Simulation summary

HSE06 (on a learned potential's structures, which DFT didn't relax again where its forces were small, with any size correction from that potential's own relaxations, and in HSE06's lattice) predicts that V₂CaO₅ (space group #59) has a HSE06-calculated migration energy Em of H_i along the easiest route of 0.376 eV.